First-principles data

Li2AuIn2 (I41/amd) was studied in r²SCAN, where its V/N equals 20.8 Å3/atom.